crystal  symmetry  system  theory  remark  result
orthorhombic GaS3Y(061)  #63  -  r2SCAN+rVV10  -  surface energy 0.61 J/m2
RbIn5I6  C2/m  -  r2SCAN+rVV10  -  band centre from the valence band top (filled shells, I 5p) -2.56 eV
orthorhombic N8Si5Sr2  #31  negative charge carriers (e⁻)  r2SCAN+SOC  -  Seebeck coefficient at 900 K (doping 1e+18 per cm³) -748 μV/K; Seebeck coefficient at 900 K (doping 1e+19 per cm³) -550 μV/K; Seebeck coefficient at 900 K (doping 1e+20 per cm³) -352 μV/K; Seebeck coefficient at 900 K (doping 1e+21 per cm³) -161 μV/K
cubic carbon  #227  beryllium at a substitutional site next to a hydrogen interstitial (Be_C–H_i)  r²SCAN  at or just beyond a band edge in HSE06  transition level above valence band (+1/0) -0.27 eV